DFT results

compound & symmetry & method & result \\
\hline
Mg$_{3}$P$_{2}$ (magnesium phosphide) & #164 & DFT-PBEsol & unit-cell volume (Z = 1) 96.04 Å³ \\
YAuS$_{2}$ & #166 & SCAN+rVV10 & cell volume V (hexagonal axes, 12 atoms) 314.6 Å³; volume per atom 26.21 Å³ \\
Bi$_{4}$As$_{2}$S$_{3}$ & #62 & r2SCAN+rVV10 & conventional cell volume 1002 Å³; number of atoms in the cell 36 \\
KMgInS3 & Cmcm & vdW-DF3-opt2 & unit-cell volume (Z = 4) 591.8 Å³; volume per atom 24.66 Å³ \\
W5Al2C4 & R3m & DFT-r2SCAN & unit cell volume (hexagonal axes) 395.3 Å³; number of formula units Z 3; volume per atom 11.98 Å³ \\
Bi$_{2}$ZnTiMoO$_{9}$ & #8 & r2SCAN+rVV10 & cell volume V (56 atoms) 692.2 Å³ \\
KLuO2 & P63/mmc & DFT-HSE06 & unit cell volume 123.0 Å³; number of atoms in the cell 8 \\
tetragonal PTO & - & DFT-PBEsol & volume of the conventional unit cell 62.82 Å³; number of formula units Z 1 \\
RbTlCuAuI4 & C2 & DFT-PBEsol & unit cell volume 593.0 Å³; number of formula units Z 2 \\
Tl4Nb2S11 & C2 & DFT-r2SCAN & cell volume (34 atoms) 971.7 Å³; volume per atom 28.58 Å³ \\
GeSi$_{5}$ & #44 & DFT-PBEsol & conventional cell volume (Z = 2) 245.4 Å³ \\
Na$_{14}$Tl & #136 & DFT-r2SCAN & cell volume V 1068 Å³; number of formula units Z 2 \\
In$_{3}$Pt$_{2}$ & #12 & DFT-HSE06 & unit cell volume 200.8 Å³; number of atoms in the cell 10 \\
Hf11MoN16 & P2 & HSEsol & conventional cell volume (Z = 1) 292.0 Å³ \\
holmium thallium nitride (Ho₃TlN) & Pm3̄m & DFT-r2SCAN & conventional cell volume 107.7 Å³; number of atoms in the cell 5; volume per atom 21.54 Å³ \\
K$_{2}$BaBr$_{4}$ & #122 & r2SCAN+rVV10 & unit cell volume (28 atoms) 923.2 Å³ \\
Ir2RhCu21 & P2/m & DFT-PBEsol & unit cell volume 281.2 Å³; number of formula units Z 1 \\
tetragonal dysprosium niobate & - & r2SCAN+rVV10 & volume of the conventional unit cell 292.1 Å³; number of atoms in the cell 24 \\
Fe$_{3}$CoAlSi$_{3}$ & #146 & DFT-r2SCAN & unit cell volume (hexagonal axes) 268.6 Å³; number of atoms in the cell 24 \\
NaCaTlSn & F-43m & PET-OMat-S (machine-learned potential) & cell volume V 456.7 Å³; number of atoms in the cell 16 \\
NbO$_{2}$ (niobium dioxide) & #141 & PET-OMAD-S (machine-learned potential) & unit cell volume 140.5 Å³; number of atoms in the cell 12 \\
MoCrP & Pnma & DFT-r2SCAN & unit cell volume (12 atoms) 155.5 Å³; volume per atom 12.96 Å³ \\
InGa$_{4}$AlP$_{6}$ & #156 & PET-OMat-S (machine-learned potential) & volume of the conventional unit cell (12 atoms) 261.0 Å³ \\
SnP$_{2}$ & #205 & MACE-MPA-0 (machine-learned potential) & unit cell volume (Z = 4) 257.3 Å³; volume per atom 21.44 Å³ \\
L10 PdAu & - & PET-OMAD-S (machine-learned potential) & cell volume V 31.36 Å³; number of formula units Z 1; volume per atom 15.68 Å³ \\
Ac$_{2}$CdO$_{4}$ & #14 & DFT-r2SCAN & unit-cell volume 249.6 Å³; number of formula units Z 2 \\
Tc$_{2}$OsC & #187 & DFT-PBEsol & cell volume V (4 atoms) 47.20 Å³; volume per atom 11.80 Å³ \\
MgCdZn3O5 & Imm2 & HISS & volume of the conventional unit cell (20 atoms) 249.2 Å³; volume per atom 12.46 Å³ \\
Cr$_{6}$GaGe & #200 & DFT-r2SCAN & unit cell volume 93.65 Å³; number of atoms in the cell 8 \\
Ba$_{3}$BPO$_{3}$ & #194 & DFT-PBEsol & unit cell volume (16 atoms) 346.1 Å³ \\
rock-salt sodium fluoride & - & DFT (LDA) & unit-cell volume (Z = 4) 90.94 Å³; volume per atom 11.37 Å³ \\
W$_{2}$TeO$_{9}$ & #65 & PET-OMAD-S (machine-learned potential) & volume of the conventional unit cell (24 atoms) 365.4 Å³ \\